Simulation summary

Q: What does r²SCAN give for Ga2Hf5N3 (space group R-3m)?
A: The density of states at the Fermi level with spin-orbit coupling is 0.30 per eV per atom.

Q: What does r2SCAN+rVV10 give for orthorhombic Ag2HgSnSe2S2 (space group Fmm2, no. 42)?
A: The density of states at the Fermi level with spin-orbit coupling is 0.001 per eV per atom.

Task: estimate the r²SCAN result for tetragonal TaPt6Cu (space group P4/mmm, no. 123).
Answer: density of states at the Fermi level with spin-orbit coupling 0.76 per eV per atom and cohesive energy per atom with spin-orbit coupling (SOC) 5.77 eV per atom

Q: What does r²SCAN give for tetragonal La12ScSn3 (space group P4/mmm, no. 123)?
A: The density of states at the Fermi level with spin-orbit coupling is 1.19 per eV per atom.

Q: What does r²SCAN give for orthorhombic Y3Au2Ga3 (space group Cmcm, no. 63)?
A: The density of states at the Fermi level with spin-orbit coupling is 0.43 per eV per atom.

Q: What does r²SCAN give for Sr2Rh3CuSn4 (space group P-4m2)?
A: The density of states at the Fermi level with spin-orbit coupling is 0.55 per eV per atom.

Q: What does r²SCAN give for Ca2Au6Si (space group Fm-3m)?
A: The density of states at the Fermi level with spin-orbit coupling is 0.33 per eV per atom.

Task: estimate the r²SCAN result for tetragonal BaGa2Sn2 (space group I4/mmm, no. 139).
Answer: density of states at the Fermi level with spin-orbit coupling 0.34 per eV per atom